1. KSr2GdTe4 (I4/mmm): r2SCAN+rVV10 density 5.12 g/cm³, energy above competing phases 62 meV/atom, cohesive energy 4.17 eV/atom
2. SrInPO<sub>4</sub> (Pnma): r2SCAN+rVV10 density 4.86 g/cm³, energy above competing phases 85 meV/atom, cohesive energy 5.37 eV/atom
3. LiSbO<sub>3</sub> (Fddd): DFT-r2SCAN density 5.07 g/cm³, energy above competing phases 18 meV/atom, cohesive energy 4.36 eV/atom
4. Sc<sub>2</sub>ON (I4<sub>1</sub>/amd): DFT-r2SCAN density 4.46 g/cm³, energy above competing phases -3 meV/atom, cohesive energy 6.68 eV/atom, states at Fermi level 0.26 per eV per atom
5. AcTc<sub>4</sub>Sn<sub>2</sub> (Cmmm): DFT-r2SCAN density 9.75 g/cm³, energy above competing phases 36 meV/atom, cohesive energy 5.26 eV/atom, states at Fermi level 0.45 per eV per atom
6. KScBr4 (I41/a): DFT-r2SCAN density 3.12 g/cm³, energy above competing phases 70 meV/atom, cohesive energy 3.62 eV/atom
7. Rb<sub>2</sub>CuInI<sub>6</sub> (P2<sub>1</sub>/c): r2SCAN+rVV10 density 4.93 g/cm³, energy above competing phases 50 meV/atom, cohesive energy 2.66 eV/atom
8. NH<sub>4</sub>Sn<sub>2</sub>I<sub>5</sub> (P31m): DFT-r2SCAN density 3.66 g/cm³, energy above competing phases 82 meV/atom, cohesive energy 2.67 eV/atom
9. HfTi<sub>2</sub>N<sub>3</sub> (P-3m1): DFT-r2SCAN density 8.55 g/cm³, energy above competing phases 37 meV/atom, cohesive energy 6.91 eV/atom, states at Fermi level 0.36 per eV per atom
10. YNiPtSi2 (P4/nmm): DFT-r2SCAN density 8.23 g/cm³, cohesive energy 5.76 eV/atom, states at Fermi level 0.485 per eV per atom
11. layered perovskite Sr2RuO4 (I4/mmm): DFT-r2SCAN density 5.88 g/cm³, energy above competing phases -11 meV/atom, cohesive energy 5.39 eV/atom, states at Fermi level 0.22 per eV per atom; vs measured: density 5.911 g/cm³ (K2NiF4 type)
12. vacancy-ordered double perovskite Rb<sub>2</sub>PdBr<sub>6</sub>: DFT-r2SCAN density 4.374 g/cm³, mean distance to the nearest neighbour 2.761 Å, lattice constant a 10.47 Å, mean distance from the Pd site to its 6 nearest neighbours 2.491 Å; vs measured: a = 10.25 Å (K2PtCl6 type)
13. ScTaBe<sub>2</sub>B<sub>2</sub> (P6<sub>3</sub>/mmc): DFT-r2SCAN density 6.84 g/cm³, cohesive energy 5.88 eV/atom, states at Fermi level 0.36 per eV per atom
14. Y2B (R-3m): DFT-r2SCAN density 3.919 g/cm³, mean distance to the nearest neighbour 2.594 Å, lattice constant a 3.821 Å, lattice constant c 18.97 Å, mean distance from the B site to its 6 nearest neighbours 2.594 Å
15. LiPbSeBr (P4/nmm): optB86b-vdW density 5.36 g/cm³, energy above competing phases 92 meV/atom
16. Sr<sub>2</sub>MgMn<sub>2</sub>As<sub>2</sub>O<sub>2</sub> (I4/mmm): DFT-r2SCAN density 5.12 g/cm³, energy above competing phases -8 meV/atom, cohesive energy 4.42 eV/atom
17. Co<sub>2</sub>SnGeS<sub>6</sub> (P4<sub>2</sub>cm): DFT-r2SCAN density 3.65 g/cm³, cohesive energy 3.86 eV/atom
18. ReTeS (F-43m): r2SCAN+rVV10 density 8.98 g/cm³, energy above competing phases -30 meV/atom, cohesive energy 4.97 eV/atom
19. KVO2 (I-42d): r2SCAN+U density 3.23 g/cm³, energy above competing phases 79 meV/atom
20. Ba<sub>2</sub>CaZr<sub>2</sub>O<sub>7</sub> (Cmc2<sub>1</sub>): DFT-r2SCAN density 5.50 g/cm³, energy above competing phases 99 meV/atom, cohesive energy 6.55 eV/atom
21. LiMoO2 (R-3m): r2SCAN+U density 5.53 g/cm³, energy above competing phases -33 meV/atom
22. Li4MgPdHg2 (I4/mmm): DFT-r2SCAN density 7.11 g/cm³, cohesive energy 1.94 eV/atom, states at Fermi level 0.336 per eV per atom
23. ilmenite-type ZnMnO<sub>3</sub>: r2SCAN+U density 5.72 g/cm³
24. Pt<sub>2</sub>HfGa (P6<sub>3</sub>/mmc): DFT-r2SCAN density 15.59 g/cm³, energy above competing phases -52 meV/atom, cohesive energy 6.22 eV/atom, states at Fermi level 0.41 per eV per atom